tetragonal Co2Sc3Mg (P4/mmm) by hybrid DFT (HSE06) → softest optical mode frequency at q = 0 (negative if unstable) 104.6 cm-1
orthorhombic BiRh2La (Pnma) by DFT (r2SCAN) → V_zz at the La nucleus 4.39 ×10²¹ V/m², La-site field-gradient asymmetry parameter 0.70, magnitude of the La quadrupole coupling constant 21.8 MHz, maximum lanthanum nuclear quadrupole resonance (NQR) frequency 4.44 MHz, V_zz at the Bi nucleus 22.3 ×10²¹ V/m², Bi-site field-gradient asymmetry parameter 0.34
ZrBi (Cmcm) by DFT (r2SCAN) → plasma frequency ω_p 2.13 eV, r.m.s. Fermi speed 2.66 ×10⁵ m/s, ρλ 31.1 ×10⁻¹⁶ Ω m², ω_p,min 1.88 eV, ω_p,max 2.40 eV, product of resistivity and electron mean free path along the most favourable axis 25.7 ×10⁻¹⁶ Ω m²
monoclinic MgPa2Ca3P6 (C2/m) by DFT (r2SCAN) → m_e* (2° from [101]) 0.57 m_0, conduction-band effective mass along b 0.76 m_0, m_e* (2° from [10−1]) 1.6 m_0
monoclinic copper silver selenide (Cm) by DFT (r2SCAN) → average Ag Bader charge 0.28 e, average Cu Bader charge 0.31 e, average Se Bader charge -0.59 e
rhombohedral Zr2Y5N6F2 (R-3m) by DFT (r2SCAN) → V/N 13.7 Å3/atom
rhombohedral cesium strontium bromide (R-3), (11-20) surface, t_film = 8.1 Å by DFT (r2SCAN) → E_vac − E_CBM 1.92 eV
monoclinic Ta2Se3 (P2_1/m), (10-1) surface by r2SCAN+rVV10 → electron work function 4.61 eV
monoclinic Hf3Sc2N6 (C2/m) by DFT (r2SCAN) → crystallographic density D_x 8.58 g/cm3, energy above the convex hull of competing phases 35 meV/atom, E_coh per atom 7.04 eV atom⁻¹
orthorhombic VBaKO4 (Pnma) by DFT (r2SCAN) → average K Bader charge 0.86 e, average Ba Bader charge 1.64 e, average V Bader charge 2.20 e, average O Bader charge -1.17 e
orthorhombic ordered Sn0.3Ge0.4Si0.3 (Imm2), (001) in-plane biaxial strain of -0.75% by SevenNet-0 (machine-learned potential) → energy difference ΔE with respect to the unstrained lattice 0.553 meV/atom, average in-plane stress (σ_xx + σ_yy)/2 (tensile > 0) -0.468 GPa
tetragonal U2BaLi2S7 (I4/mmm) by r2SCAN shifted to the HSE06 gap → ordinary index n_o at 589 nm (E ⊥ c) 3.39, refractive index at 589 nm for light polarized along c 3.17
monoclinic Al3Au8Ca3 (C2/m) by DFT (r2SCAN) → absorption cross section per particle volume (C_abs/V) for a small sphere immersed in water, 400 to 700 nm 24 μm²/μm³, absorption cross section per particle volume (C_abs/V) for a small sphere immersed in water, 700 to 1350 nm 3.9 μm²/μm³
cubic AlNiCoMg3 (F-43m), double counting: fixed, bands: r2scan, kelvin: 600 by r2SCAN+DMFT at 600 K with a fixed double counting, paramagnetic → DMFT gap in the paramagnetic phase 0.0 eV, effective mass enhancement from dynamical mean-field theory 1.30, coefficient of the T-linear electronic heat capacity per formula unit in DMFT 15.4 mJ/(mol K²), largest long-lived local moment along one axis in paramagnetic DMFT 0.30 μ_B, maximum root-mean-square z component of the instantaneous local moment in DMFT 1.38 μ_B
tetragonal Ni5FeSb (P4/mmm) by DFT (r2SCAN) → DOS at the Fermi level 0.61 per eV per atom
GaSb/In0.0625Al0.9375As0.3125Sb0.6875 heterojunction, (001) orientation, at the in-plane lattice constant of GaSb by HSE06 with spin–orbit coupling → E_c(second layer) - E_c(first layer) 0.300 eV, E_v(first layer) - E_v(second layer) 0.521 eV, calculated band gap E_g of the first layer 0.589 eV, calculated band gap E_g of the second layer 1.41 eV